Simulation summary

| Compound | Symmetry | Case | observed | Functional | Remark | Result |
|---|---|---|---|---|---|---|
| rhombohedral Pt2PdFe | R3m | - | - | r²SCAN | - | colour CIELAB (L*) 85; colour CIELAB (a*) 0.00; colour CIELAB (b*) 3; colour CIELAB (C*) 3 |
| monoclinic SnMg3Cs2As4 | Cm | - | - | r2SCAN+rVV10 | - | elastic constant (C46) -4.3 GPa |
| monoclinic LiHC2O2 | P2_1/c | - | - | derived from diffusion Monte Carlo on cohesion (with LDA's fixed nodes) and from the RPA on formation and cohesion (on r2SCAN's orbitals) | - | shortfall of the RPA's cohesive energy 0.34 eV per atom |
| a-As0.3Te0.2Se0.5 | - | - | - | r2SCAN+rVV10 | a learned potential made the glass | mean Born charge (As) 1.88 e; mean Born charge (Se) -1.31 e; mean Born charge (Te) 0.40 e |
| La2MgAg3Al4 | P-4m2 | - | - | r²SCAN | - | elastic constant (C11) 122 GPa; elastic constant (C12) 41.0 GPa; elastic constant (C13) 60.7 GPa; elastic constant (C33) 102 GPa; elastic constant (C44) 46.8 GPa; elastic constant (C66) 32.6 GPa |
| Pr2SiO4Te | P21/c | - | - | r2SCAN shifted to the HSE06 gap | - | refractive index at long wavelengths 2.25; electronic permittivity 5.07; refractive index at 589 nm 2.38; birefringence at long wavelengths 0.159; birefringence at 589 nm 0.212; onset of direct absorption at 1 per μm 3.18 eV |
| CaAg2SbS4 | I-4m2 | - | - | r²SCAN | - | quadrupole coupling size (Sb) 64.0 MHz; highest NQR line (Sb) 19.2 MHz |
| cubic Al2NiMo | Fm-3m | (001) in-plane biaxial strain of +2% | - | AM05 | doubtful | energy relative to the unstrained cell 6.959 meV/atom |
| hexagonal Tc2Zr | P6_3/mmc | (11-21) surface | - | GGA-PBEsol | - | surface energy 2.88 J/m² |
| orthorhombic NiTm2BaO5 | Pnma | - | - | r2SCAN+U shifted to the HSE06 gap | - | refractive index at 589 nm (along a) 2.06; refractive index at 589 nm (along b) 2.03; refractive index at 589 nm (along c) 2.05 |
| D019 Al3La | - | - | - | r²SCAN | - | rms displacement at 298 K (La, c) 0.076 Å; rms displacement at 298 K (La, perpendicular to c) 0.077 Å; rms displacement at 298 K (Al, c) 0.081 Å; rms displacement at 298 K (Al, perpendicular to c) 0.095 Å |
| orthorhombic Pb3O5C | Pnma | - | - | r2SCAN+rVV10 shifted to the HSE06 gap | - | onset of direct absorption at 1 per μm 3.71 eV; calculated onset above band gap 0.19 eV; onset of direct absorption at 10 per μm 4.08 eV; direct absorption at 589 nm 0.00 per μm; efficiency of an ideal solar cell 0.5 μm thick by direct absorption 0.5 % |
| monoclinic GaPV2O8 | C2/m | fixed AlGaV2O8 cell | - | SevenNet-l3i5 (machine-learned potential) | - | lowest optical phonon at the zone centre (negative if imaginary) 99.48 cm⁻¹ |
| tetragonal Al4InPt3Y2 | P-4m2 | - | - | r²SCAN | - | width of hyperbolic range 0.00 eV; mean interband ε2 from 800 to 2500 nm 33 |
| rhombohedral AgNa4Cl5 | R-3m | - | - | PBEsol+D3 | - | volume 21.1 Å³ per atom |
| monoclinic RbCrUO9N | P2_1/c | - | - | r²SCAN | - | energy above hull 0.0 meV/atom; cohesive energy 5.05 eV/atom; density 3.98 g/cm³; formation energy with spin-orbit coupling -1.975 eV/atom |
| tetragonal Cu2Y2La | P4/mbm | - | - | r²SCAN | - | nearest neighbours (Cu–Cu) 2.61 Å; nearest neighbours (Y–Cu) 2.96 Å; nearest neighbours (La–Cu) 3.16 Å |
| triclinic Ca3SiO4Br2 | P-1 | - | - | r²SCAN | - | electrons per atom (filled shells, Si 3p) 0.9; band centre from the valence band top (filled shells, Si 3p) -3.44 eV; electrons per atom (filled shells, O 2p) 5.3; band centre from the valence band top (filled shells, O 2p) -1.87 eV; electrons per atom (filled shells, Br 4p) 5.7; band centre from the valence band top (filled shells, Br 4p) -1.43 eV |
| monoclinic CoFeAs4 | P2/m | - | - | r²SCAN | - | states at the Fermi level per eV per atom of its element (Fe 3d) 0.26; states at the Fermi level per eV per atom of its element (Co 3d) 0.14; states at the Fermi level per eV per atom of its element (As 4s) 0.007; states at the Fermi level per eV per atom of its element (As 4p) 0.067 |
| monoclinic PaMnSr2S6 | P2_1/c | - | - | r²SCAN | - | magnetisation 0.20 T; spin polarisation at Fermi level 100 % |
| monoclinic Ag2Ge3Te4 | C2/m | - | - | HSE | - | calculated least direct gap 1.11 eV; calculated band gap with spin-orbit coupling 0.63 eV; calculated least direct gap with spin-orbit coupling 1.07 eV |
| rhombohedral Cu2PtCa | R3m | - | - | r²SCAN | - | lowest optical phonon at the zone centre (negative if imaginary) 77.51 cm⁻¹ |
| hexagonal Pt2YB | P6_222 | free carriers (electrons) | - | r2SCAN+SOC | The undoped crystal's own electrons and holes change the coefficient by 10 μV/K or more up to 10²⁰ per cm³ at 300 K, up to 10²¹ at 600 K and up to 10²¹ at 900 K, and the second set's often at heavier doping and lower temperature too. Those values hang on the overlap, and on giving electrons and holes the same relaxation time. r2SCAN can close a real gap. HSE06 gives these bands no gap | Seebeck coefficient at 600 K (doping 1e+18 per cm³) -18 μV/K; Seebeck coefficient at 600 K (doping 1e+19 per cm³) -18 μV/K; Seebeck coefficient at 600 K (doping 1e+20 per cm³) -22 μV/K; Seebeck coefficient at 600 K (doping 1e+21 per cm³) -47 μV/K |
| cubic BaTe(100)/orthorhombic Cs2P3(100) | - | - | - | r2SCAN+rVV10 with HSE06 band edges | - | valence offset (film less substrate) -0.94 eV; conduction offset (film less substrate) -0.28 eV |
| orthorhombic PbInPdCa | Cmc2_1 | (010) surface | - | the study of adsorption in HSE06+D4 (starting from r2SCAN's structures) | - | adsorption energy of H by HSE06+D4 -0.16 eV; adsorption energy of CO by HSE06+D4 -0.69 eV; adsorption energy of H less that of CO by HSE06+D4 0.54 eV |
| orthorhombic NiCoFeV | Pmmm | - | - | r²SCAN | metallic, and in good metals electrons carry most of the heat | bulk over shear modulus 1.65; longitudinal sound speed 6.35 km/s; transverse sound speed 3.67 km/s; mean sound speed 4.08 km/s; Debye temperature 541 K; minimum lattice thermal conductivity 1.5 W/(m K) |
| VCuO2 | P63/mmc | - | - | r2SCAN+SOC | - | density of states within about 0.2 eV of the Fermi level 0.413 states/eV per atom; largest spin moment on one atom 1.643 μB; largest orbital moment on one atom, in size 0.022 μB |
| CaF2 | Fm-3m | +1% uniaxial strain along [110] | unstrained CaF2 (Fm-3m): electronic permittivity 2.05; unstrained CaF2 (fluorite, Fm-3m): refractive index 1.434 (visible light) | r2SCAN+D4 | - | lowest optical phonon at the zone centre (negative if imaginary) 255.8 cm⁻¹; mean electronic relative permittivity 2.193; long-wavelength refractive index (mean over directions) 1.481 |
| tetragonal PdBa5Se4 | I4/mmm | - | - | r2SCAN+rVV10 | - | bulk over shear modulus 1.76; longitudinal sound speed 3.63 km/s; transverse sound speed 2.06 km/s; mean sound speed 2.29 km/s; Debye temperature 208 K; minimum lattice thermal conductivity 0.40 W/(m K) |
| cubic NbBaO3 | P23 | - | - | r²SCAN | - | mean ε2 of the transitions between bands from 800 to 2500 nm 3.4; mean absorption of a small sphere in water from 700 to 1350 nm 6.3 μm² per μm³; mean absorption of a small sphere in water from 400 to 700 nm 6.4 μm² per μm³ |
| orthorhombic CuYS2 | P2_12_12_1 | p-type conduction | - | r2SCAN+SOC | The undoped crystal's own electrons and holes change the coefficient by 10 μV/K or more up to 10¹⁸ per cm³ at 900 K, and the second set's often at heavier doping and lower temperature too. Those values hang on the gap, and on giving electrons and holes the same relaxation time. r2SCAN usually makes a gap too narrow. HSE06 gives these bands a gap of 2.10 eV | Seebeck coefficient at 600 K (doping 1e+18 per cm³) 712 μV/K; Seebeck coefficient at 600 K (doping 1e+19 per cm³) 514 μV/K; Seebeck coefficient at 600 K (doping 1e+20 per cm³) 320 μV/K; Seebeck coefficient at 600 K (doping 1e+21 per cm³) 147 μV/K |
| cubic RhFeHf2 | Fm-3m | - | - | r²SCAN | - | interband ε2 (0.5 eV) 54; interband ε2 (0.75 eV) 34; interband ε2 (1 eV) 24; interband ε2 (1.25 eV) 22; interband ε2 (1.5 eV) 23; interband ε2 (2 eV) 23 |